Calculated properties

formula; space group; method; remark; result
NaInH4; Cmcm; r²SCAN+D3(BJ)-ATM; -; "unit cell volume 347.8 Å³; number of atoms in the cell 24; volume per atom 14.49 Å³"
silver scandium sulfide AgScS2; No. 164; r²SCAN+rVV10; -; "cell volume V 75.92 Å³; number of atoms in the cell 4"
Yb2Fe12P7; P-6; DFT (r2SCAN); -; "cell volume 270.9 Å³; number of formula units Z 1"
TaTiVMo5; I4mm; hybrid DFT (HSE06); -; "unit cell volume (16 atoms) 245.4 Å³; volume per atom 15.33 Å³"
WVF6Cl2; Fm-3m; DFT (PBE); -; "unit-cell volume 572.6 Å³; number of atoms in the cell 40; volume per atom 14.32 Å³"
potassium titanium selenide K2TiSe3; No. 15; r²SCAN+rVV10; -; "conventional cell volume 702.7 Å³; number of atoms in the cell 24"
tantalum vanadium germanide Ta4V2Ge5; No. 72; HSE12; -; "cell volume V (Z = 4) 669.9 Å³; volume per atom 15.22 Å³"
lead tin oxide PbSnO3; No. 148; hybrid DFT (HSE06); doubtful: it relaxed to a cell whose proportions differ from the given one's by over 8%; "conventional cell volume (hexagonal axes) 558.6 Å³; number of atoms in the cell 30; volume per atom 18.62 Å³"